First-principles data

RuOs$_3$B$_4$ (No. 187) was studied in time-dependent r2SCAN, where its energy of the dominant peak in the electron energy-loss spectrum from time-dependent DFT equals 29.3 eV.